Computed values

Within r²SCAN, HgHfGeO<sub>5</sub> (C2/c, #15) is found to have an electron occupation of the 5d subshell per mercury atom of 9.9, an occupied Hg 5d band centre relative to the VBM of -4.75 eV, an electron occupation of the 5d subshell per hafnium atom of 1.7, an occupied Hf 5d band centre relative to the VBM of -3.23 eV, an electron occupation of the 4s subshell per germanium atom of 0.5 and an occupied Ge 4s band centre relative to the VBM of -6.98 eV.
Within r²SCAN+rVV10, Fr<sub>4</sub>AgBr<sub>3</sub> (Cmmm, #65) is found to have an electron effective mass m<sub>e</sub>* along the a direction of 0.39 mₑ, an electron effective mass along c of 0.47 mₑ and a m<sub>e</sub>*[010] of 1.4 mₑ.
Within r²SCAN+rVV10 with HSE06 band edges, the orthorhombic InS(010)/cubic ZnSe(110) heterojunction is found to have a valence band offset of InS with respect to ZnSe of 0.210 eV and a conduction band offset of InS with respect to ZnSe of -0.244 eV.
Within r²SCAN, Ta<sub>2</sub>Ni<sub>3</sub>Si (R-3m, #166) is found to have an electric field gradient (EFG) V<sub>zz</sub> at tantalum nuclei of -6.05 ×10²¹ V/m², an EFG asymmetry (Ta) of 0.00, a Ta quadrupolar coupling constant C<sub>Q</sub> (absolute value) of 463 MHz, a max. NQR freq. (Ta) of 99.3 MHz, an electric field gradient (EFG) V<sub>zz</sub> at nickel nuclei of -1.85 ×10²¹ V/m² and an EFG asymmetry (Ni) of 0.21.
Ra<sub>4</sub>NiRe<sub>2</sub>O<sub>12</sub> (R-3m, #166) was studied in r²SCAN+U, where its saturation magnetisation μ_0M_s equals 0.085 T.
Within PBEsol, the La<sub>2</sub>PtSn<sub>2</sub> (010) surface (C2/m, #12) (slab thickness = 9.3 Å) is found to have a computed band gap E<sub>g</sub> of 0.00 eV.
Within r²SCAN, PdPtCuIn (Pmmm) is found to have a shear elastic modulus of 65.2 GPa, a tensile modulus of 173 GPa, a lateral contraction ratio ν of 0.33, a ρ of 13 g/cm³, a bulk modulus −V(∂P/∂V) of 171 GPa and an A^U of 0.43.
ordered HgGe<sub>0.5</sub>Si<sub>0.5</sub>P<sub>2</sub> (I-4, #82) was studied in HSE06, where its computed minimum direct band gap equals 1.42 eV, its computed E<sub>g</sub>^SOC equals 1.41 eV and its computed smallest direct gap including spin–orbit coupling (SOC) equals 1.41 eV.
Ni<sub>2</sub>Ge<sub>3</sub>O<sub>8</sub> (R-3m, #166) (temperature: 300, mass of: Ni, mass: 24.3) was studied in Boltzmann equation in r²SCAN+U, with Ni's mass set to 24.3, where its average frequency-normalised phonon broadening at 300 K from Boltzmann transport in r2SCAN+U with a modified mass for one element equals 1.35 %, its fraction of κ<sub>L</sub> due to wave-like tunneling at 300 K from the r2SCAN+U Boltzmann transport equation with one element's atomic mass altered equals 2.66 %, its relative contribution of four-phonon processes to the scattering of heat-carrying modes at 300 K, from the r²SCAN+U Boltzmann transport equation with the atomic mass of one element modified equals 2.2 % and its mean free path above which phonons carry half of the heat at 300 K (Boltzmann transport equation, r²SCAN+U, altered mass for one element) equals 71.7 nm.
Within r²SCAN + spin-orbit coupling, Cs<sub>5</sub>AuBr<sub>4</sub> (I4/mmm, #139) is found to have an energy separation of the spin-split valence bands of 0.00 meV, a spin-splitting coefficient α<sub>VB</sub> of 0.00 eV Å, a SOC-induced conduction-band spin splitting of 0.00 meV and a CB spin-splitting coefficient α of 0.00 eV Å.
Within HSE06, griceite (LiF) is found to have a computed minimum direct band gap of 11.49 eV. Experiment gives LiF (Fm-3m) a band gap of 13.6 eV (direct, at zone centre).
TiWS2Te2 (P-6m2) (+2% uniaxial strain along [11-20]) was studied in rVV10 (remark: doubtful: the cells may be in different spin or electronic states, so their differences needn't come from the stated change), where its net magnetization equals 0.03 Bohr magnetons per atom.
Within r²SCAN, BaCaCuF<sub>7</sub> (P2<sub>1</sub>/c, #14) is found to have an electron occupation of the 5p subshell per barium atom of 5.9, an occupied Ba 5p band centre relative to the VBM of -8.60 eV, an electron occupation of the 3d subshell per copper atom of 8.7, an occupied Cu 3d band centre relative to the VBM of -3.25 eV, an electron occupation of the 2p subshell per fluorine atom of 5.7 and an occupied F 2p band centre relative to the VBM of -1.78 eV.
P-3m1 PtS2(0001) on P63mc InN(0001)A was studied in r²SCAN+rVV10 with HSE06 band edges, where its valence band offset of PtS<sub>2</sub> with respect to InN equals 0.91 eV and its conduction band offset of PtS<sub>2</sub> with respect to InN equals 1.43 eV.
Within r²SCAN, ZrCu<sub>3</sub>Ge<sub>2</sub> (C2/m, #12) is found to have an average interband dielectric loss factor ε″ over the 800–2500 nm band of 34.
CoGaNb<sub>4</sub>Te<sub>4</sub> (Ibam, #72) was studied in r²SCAN+rVV10, where its computed band gap E<sub>g</sub> equals 0.00 eV.
Within r²SCAN, RhPd<sub>3</sub>Pt<sub>4</sub> (Immm, #71) is found to have an interband ε<sub>2</sub> at 0.5 eV of 159, an interband ε<sub>2</sub> at 0.75 eV of 66, an interband ε<sub>2</sub> at 1 eV of 40, an interband ε<sub>2</sub> at 1.25 eV of 30, an interband ε<sub>2</sub> at 1.5 eV of 24 and an interband ε<sub>2</sub> at 2 eV of 16.
Within r²SCAN+rVV10, a film of Cu3Au-type NbIr<sub>3</sub>(111) on tetragonal ZnF<sub>2</sub>(101) is found to have a shortest nearest-neighbour distance across the interface of 2.06 Å and an interface dipole barrier of -0.70 eV.
CrCoGe (P63/mmc) was studied in r²SCAN, where its net magnetization equals 0.00 Bohr magnetons per atom.
Mobile electrons in Cu<sub>2</sub>CdSiSe<sub>4</sub> (Pmn2<sub>1</sub>, #31) was studied in r²SCAN + spin-orbit coupling (remark: The undoped crystal's own electrons and holes change the coefficient by 10 μV/K or more up to 10¹⁸ per cm³ at 900 K, and the second set's often at heavier doping and lower temperature too. Those values hang on the gap, and on giving electrons and holes the same relaxation time. r2SCAN usually makes a gap too narrow. HSE06 gives these bands a gap of 1.53 eV), where its absolute Seebeck coefficient S(T = 300 K) at doping level N = 1e+18 cm⁻³ equals -228 uV/K, its absolute Seebeck coefficient S(T = 300 K) at doping level N = 1e+19 cm⁻³ equals -81 uV/K and its absolute Seebeck coefficient S(T = 300 K) at doping level N = 1e+20 cm⁻³ equals -24 uV/K.
PtRh<sub>4</sub> (I4/m, #87) was studied in SevenNet-0 (machine-learned potential), where its elastic stiffness constant C<sub>44</sub> equals 95.04 GPa, its isotropic Poisson ratio (VRH) equals 0.385, its polycrystalline P-wave velocity equals 4.909 km s⁻¹, its isotropic aggregate V<sub>S</sub> equals 2.124 km s⁻¹ and its elastic-constant Debye temperature T<sub>D</sub> equals 292.6 K.
TiCl<sub>4</sub> (P2<sub>1</sub>/c, #14) was studied in SCAN, where its ΔH<sub>f</sub> equals -1.85 eV/atom.
Cs2WSe4 (Pnma) was studied in r²SCAN+rVV10, where its ρ equals 5.03 g/cm³, its decomposition energy (negative if stable) equals -96 meV atom⁻¹ and its crystal binding energy relative to isolated atoms equals 4.01 eV/atom.
ordered Rb<sub>0.5</sub>K<sub>0.5</sub>AuC<sub>2</sub> (P-4m2, #115) was studied in HSE06 (remark: doubtful: it includes the strain energy of another functional's geometry), where its excess enthalpy over a mechanical mixture of P42/mmc KAuC<sub>2</sub> and P42/mmc RbAuC<sub>2</sub> equals -0.626 meV atom⁻¹.